La3AgGeS7 (P63)
functional: r2SCAN
nearest neighbours (Ge–S): 2.18 Å
nearest neighbours (Ag–S): 2.45 Å
nearest neighbours (La–S): 2.93 Å

K4OsO5 (C2)
functional: r2SCAN
nearest neighbours (Os–O): 1.80 Å
nearest neighbours (K–O): 2.55 Å

Mg2Ga5Al (Pbam)
functional: r2SCAN
nearest neighbours (Ga–Al): 2.84 Å
nearest neighbours (Mg–Ga): 2.89 Å

NaU2O2Br6 (Immm)
functional: r2SCAN+rVV10
nearest neighbours (U–O): 2.05 Å
nearest neighbours (U–Br): 2.74 Å
nearest neighbours (Na–Br): 3.32 Å

Sr6YGa(BO3)6 (R-3)
functional: r2SCAN
nearest neighbours (B–O): 1.36 Å
nearest neighbours (Ga–O): 1.99 Å
nearest neighbours (Y–O): 2.27 Å
nearest neighbours (Sr–O): 2.53 Å

LiPu3Br8 (R-3m)
functional: r2SCAN+rVV10
nearest neighbours (Li–Br): 2.81 Å
nearest neighbours (Pu–Br): 2.95 Å

TlNiGaO4 (Imma)
functional: r2SCAN+U
nearest neighbours (Ga–O): 1.88 Å
nearest neighbours (Ni–O): 2.07 Å
nearest neighbours (Tl–O): 2.23 Å

Sc2InS (R3m)
functional: r2SCAN
nearest neighbours (Sc–S): 2.52 Å
nearest neighbours (Sc–In): 3.12 Å

NiPd3Cu12 (P4/mmm)
functional: r2SCAN
nearest neighbours (Cu–Cu): 2.49 Å
nearest neighbours (Ni–Cu): 2.49 Å
nearest neighbours (Pd–Cu): 2.58 Å

K5Nb(CN)8 (I-4)
functional: r2SCAN
nearest neighbours (C–N): 1.17 Å
nearest neighbours (Nb–C): 2.23 Å
nearest neighbours (K–N): 2.82 Å

CaAg3Al2 (P6/mmm)
functional: r2SCAN
nearest neighbours (Ag–Al): 2.68 Å
nearest neighbours (Ca–Al): 3.27 Å

Co2TeSe3 (C2/m)
functional: r2SCAN+rVV10
nearest neighbours (Co–Se): 2.34 Å
nearest neighbours (Co–Te): 2.51 Å

Ag3Pd3IrO8 (C2/m)
functional: r2SCAN
nearest neighbours (Ir–O): 1.93 Å
nearest neighbours (Pd–O): 1.99 Å
nearest neighbours (Ag–O): 2.15 Å

C20H20N6NiO10 (P-1)
functional: r2SCAN+rVV10
nearest neighbours (C–C): 1.37 Å
nearest neighbours (Ni–N): 2.02 Å

La6MnSb2 (P-62m)
functional: r2SCAN+rVV10
nearest neighbours (La–Mn): 3.10 Å
nearest neighbours (La–Sb): 3.34 Å

Ca3CuRhO6 (C2/c)
functional: r2SCAN
nearest neighbours (Cu–O): 1.95 Å
nearest neighbours (Rh–O): 1.98 Å
nearest neighbours (Ca–O): 2.33 Å

Cu3Mn3O8 (P4_32_12)
functional: r2SCAN+U
nearest neighbours (Mn–O): 1.88 Å
nearest neighbours (Cu–O): 1.98 Å

Y2IrAg (P4/mmm)
functional: r2SCAN
nearest neighbours (Y–Ir): 2.97 Å
nearest neighbours (Y–Ag): 3.15 Å

LaMg2Ru (Pnma)
functional: r2SCAN
nearest neighbours (La–Ru): 2.35 Å
nearest neighbours (Mg–Ru): 2.78 Å

AgIr4S8 (C2/m)
functional: r2SCAN
nearest neighbours (Ir–S): 2.30 Å
nearest neighbours (Ag–S): 2.48 Å

Sr2Au7Sb (P-4m2)
functional: r2SCAN
nearest neighbours (Au–Au): 2.64 Å
nearest neighbours (Au–Sb): 2.86 Å
nearest neighbours (Sr–Au): 3.28 Å

Sc3NiRu2 (P4/mmm)
functional: r2SCAN
nearest neighbours (Sc–Ru): 2.72 Å
nearest neighbours (Sc–Ni): 2.76 Å

TiO (titanium(II) oxide) (P1)
functional: r2SCAN+U
nearest neighbours (Ti–O): 2.02 Å

SrCm2F8 (C2/m)
functional: r2SCAN
nearest neighbours (Cm–F): 2.33 Å
nearest neighbours (Sr–F): 2.52 Å

ZrTiFe2 (P4/mmm)
functional: r2SCAN
nearest neighbours (Ti–Fe): 2.64 Å
nearest neighbours (Zr–Fe): 2.77 Å

TiRhGa5 (P4/mmm)
functional: r2SCAN
nearest neighbours (Rh–Ga): 2.49 Å
nearest neighbours (Ga–Ga): 2.79 Å
nearest neighbours (Ti–Ga): 2.79 Å

ZnSbBO5 (C2/c)
functional: r2SCAN
nearest neighbours (B–O): 1.46 Å
nearest neighbours (Zn–O): 1.90 Å
nearest neighbours (Sb–O): 1.96 Å

LaGa4 (Imma)
functional: r2SCAN
nearest neighbours (Ga–Ga): 2.62 Å
nearest neighbours (La–Ga): 3.13 Å

Nb6MoCo (I4/mmm)
functional: r2SCAN
nearest neighbours (Nb–Co): 2.76 Å
nearest neighbours (Nb–Mo): 2.76 Å
nearest neighbours (Nb–Nb): 2.82 Å

Y4ZrAl5 (P4/mmm)
functional: r2SCAN
nearest neighbours (Al–Al): 2.83 Å
nearest neighbours (Zr–Al): 2.92 Å
nearest neighbours (Y–Al): 3.12 Å

Cd5Te4Se (P3m1)
functional: r2SCAN+rVV10
nearest neighbours (Cd–Se): 2.65 Å
nearest neighbours (Cd–Te): 2.81 Å

C2H2CdClN3 (C2/c)
functional: r2SCAN+rVV10
nearest neighbours (C–H): 1.07 Å
nearest neighbours (N–N): 1.32 Å
nearest neighbours (Cd–N): 2.28 Å
nearest neighbours (Cd–Cl): 2.65 Å